At the LDA level, InAlBSb3 (space group Pmn21) shows a volume per atom of 26 Å³ per atom.
According to r2SCAN, ScRuIn (space group Cmcm) has a CIE 1976 lightness of 78, a redness (a*) of -3, a CIELAB yellow-blue coordinate b* of 1 and a C*_ab of 3.
According to r2SCAN, Ti2Nb2Rh (space group I4/mmm) has a Ti 3d electron count per atom (filled states) of 2.8, an occupied Ti 3d band center relative to the Fermi level of -1.71 eV, a Nb 4d electron count per atom (filled states) of 4.4, an occupied Nb 4d band center relative to the Fermi level of -1.69 eV, a Rh 4d electron count per atom (filled states) of 8.3 and an occupied Rh 4d band center relative to the Fermi level of -3.16 eV.
According to B3LYP, GaB2NP2 (space group P3m1) has a calculated minimum vertical band gap of 2.549 eV.
At the r2SCAN level, O11P2W2 (space group Pnma) shows a high-frequency relative permittivity of 3.58, an ionic dielectric constant ε_ion of 8.02, a refractive index n of 1.89, a birefringence of 0.086, a sub-gap reflectivity R of 0.095 and an α_el of 21.9 Å³ per formula unit.
According to r2SCAN with HSE06 band edges, S vacancy in NaLaGa4S8 (space group Fddd) (site 32h at 0.0 0.0 0.58) (remark: further charges may be stable) has a (+2/0) charge transition level above the VBM of 1.70 eV, a (+2/0) charge transition level below the CBM of 1.52 eV, a (0/-1) charge transition level above the VBM of 2.90 eV, a (0/-1) charge transition level below the CBM of 0.32 eV, a (-1/-2) charge transition level above the VBM of 2.99 eV and a (-1/-2) charge transition level below the CBM of 0.23 eV.
According to HSE06 + spin-orbit coupling, electron transport in tetragonal tin(II) fluoride has a highest power factor normalised by the relaxation time at 300 K with a Seebeck coefficient of magnitude no less than 100 microvolts per K of 9.1 ×10¹⁰ W/(m K² s).
According to r2SCAN+rVV10 with HSE06 band edges, Cd vacancy in CdBeTe2 (space group I-42d) (in the growth that favours it most) has a formation energy at the VBM for charge state +2 of 1.83 eV, a formation energy at the VBM for charge state -1 of 2.02 eV and a formation energy at the VBM for charge state -2 of 2.89 eV.